Computed values

Ti₅Si (Cmmm, No. 65) by r2SCAN+SOC -> formation energy from the elements -0.29 eV/atom
MgCu2-type LuAl₂ by revPBE+D3 -> formation energy from the elements -0.50 eV/atom